r2SCAN gives MgAg2 (I4/mmm) a plasma energy ħω_p of 8.61 eV, a square root of the mean-square Fermi velocity of 13.2 ×10⁵ m/s, a ρ·λ of 8.91 ×10⁻¹⁶ Ω m², a smallest principal plasma frequency of 8.38 eV, a highest plasma frequency ωp in any direction of 9.07 eV and a resistivity × MFP along the best axis of 8.01 ×10⁻¹⁶ Ω m².
r2SCAN gives orthorhombic Ga2PdY5 (#55) a plasma energy ħω_p of 1.84 eV, a square root of the mean-square Fermi velocity of 2.39 ×10⁵ m/s, a ρ·λ of 37.0 ×10⁻¹⁶ Ω m², a smallest principal plasma frequency of 1.27 eV, a highest plasma frequency ωp in any direction of 2.19 eV and a resistivity × MFP along the best axis of 28.4 ×10⁻¹⁶ Ω m².